1. CrNa3O12ReSrW2 [P1]: r²SCAN+U E(trial's own order) − E(lowest order found, collinear or not) 0.0 meV per magnetic atom, energy gain of noncollinear order at fixed geometry 0.0 meV per magnetic atom, E(lowest collinear) − E(noncollinear) 0.0 meV per magnetic atom, energy gain of noncoplanar order over the lowest coplanar or collinear state 0.0 meV per magnetic atom, E_FM − E_min (minimum over collinear and non-collinear orders) 110 meV per magnetic atom, net magnetization after relaxing the spin orientations 0.00 T
2. Cu2FeLaMnO12Tc3 [P1]: r²SCAN+U+rVV10 E(trial's own order) − E(lowest order found, collinear or not) 0.0 meV per magnetic atom, energy gain of noncollinear order at fixed geometry 0.0 meV per magnetic atom, E(lowest collinear) − E(noncollinear) 0.0 meV per magnetic atom, energy gain of noncoplanar order over the lowest coplanar or collinear state 0.0 meV per magnetic atom, E_FM − E_min (minimum over collinear and non-collinear orders) 164 meV per magnetic atom, net magnetization after relaxing the spin orientations 0.00 T